DFT results

| crystal | symmetry | theory | result |
|---|---|---|---|
| monoclinic Ca1 Cd2 S3 | C2/m | r²SCAN | unit cell volume (Z = 4) 509.1 Å³ |
| orthorhombic Cu2 La2 Pd3 | Cmcm | r²SCAN | volume of the unit cell 567.0 Å³; number of formula units Z 4; volume per atom 20.25 Å³ |
| YBi7Ti6O24 | P1 | r²SCAN | unit-cell volume 486.8 Å³; number of atoms in the cell 38 |
| VSi2O6 | P42/mnm | GGA-PBE | unit cell volume (Z = 2) 156.2 Å³; volume per atom 8.680 Å³ |
| cubic Au5 Sr1 | F-43m | r²SCAN | volume of the unit cell (24 atoms) 492.0 Å³ |
| Li3Cl2I | I4/mmm | WC | conventional cell volume 241.3 Å³; number of atoms in the cell 12 |
| triclinic Ir1 Nb9 S20 | P-1 | r²SCAN+rVV10 | cell volume V 589.5 Å³; number of formula units Z 1; volume per atom 19.65 Å³ |
| triclinic C5H5AuClNO | P-1 | r²SCAN+rVV10 | unit cell volume 687.7 Å³; number of formula units Z 4 |
| tetragonal Hf2 Mg1 Ti1 | P4/mmm | HISS+SOC | cell volume V (Z = 1) 85.60 Å³ |
| Sc5InN6 | C2/m | PET-MAD-S 1.6+D3(BJ) (machine-learned potential) | conventional cell volume (24 atoms) 272.7 Å³ |
| tetragonal Cu1 P1 Zr4 | P4/mcc | GGA-PBEsol | unit cell volume (12 atoms) 218.8 Å³ |
| B2 TmZn | - | r²SCAN+D3 | cell volume (2 atoms) 41.64 Å³ |